DFT results

Crystal; Space group; Theory; Remark; Result
Cs2Te2O5; Amm2, no. 38; HSE06; -; unit cell volume (Z = 2) 417.6 Å³
K2B3C13; P6/mmm, no. 191; r2SCAN; -; "volume of the unit cell (Z = 2) 483.8 Å³; volume per atom 13.44 Å³"
LuCo3B2; P6/mmm; r2SCAN; -; "unit cell volume 62.33 Å³; number of atoms in the cell 6; volume per atom 10.39 Å³"
GaVCGe; P3m1; PET-OMat-S (machine-learned potential); -; "unit cell volume (4 atoms) 62.61 Å³; volume per atom 15.65 Å³"
Ga5C; P2/m, no. 10; r2SCAN; -; cell volume V (48 atoms) 903.4 Å³
NbCoNiSi2; I-4m2; HSE06; doubtful; unit cell volume (Z = 2) 128.8 Å³
Ba3NbAs4; Pnma, no. 62; r²SCAN+rVV10; -; unit cell volume (Z = 4) 997.1 Å³
Zr3Ti3Ga2P; P-62m, no. 189; HSE06; -; conventional cell volume (Z = 1) 159.2 Å³